Calculated properties

formula	symmetry	theory	result
chalcopyrite MgGeP2	-	r2SCAN	rms displacement along one axis (Mg, 0 K) 6.0 pm; rms displacement along one axis (Mg, 300 K) 10.7 pm; rms displacement along one axis (P, 0 K) 5.0 pm; rms displacement along one axis (P, 300 K) 9.1 pm; rms displacement along one axis (Ge, 0 K) 4.1 pm; rms displacement along one axis (Ge, 300 K) 8.6 pm
rutile GeO2	P4_2/mnm, No. 136	r2SCAN	rms displacement along one axis (O, 0 K) 4.8 pm; rms displacement along one axis (O, 300 K) 6.1 pm; rms displacement along one axis (Ge, 0 K) 3.1 pm; rms displacement along one axis (Ge, 300 K) 4.9 pm
Zr3GeO8	I-42m	r2SCAN	rms displacement along one axis (O, 0 K) 5.4 pm; rms displacement along one axis (O, 300 K) 7.6 pm; rms displacement along one axis (Ge, 0 K) 3.3 pm; rms displacement along one axis (Ge, 300 K) 5.8 pm; rms displacement along one axis (Zr, 0 K) 3.2 pm; rms displacement along one axis (Zr, 300 K) 6.0 pm